## K$_3$Tl(SeO$_3$)$_2$ (P$\bar{3}$)
r²SCAN results
unit cell volume (Z = 1): 232.9 Å³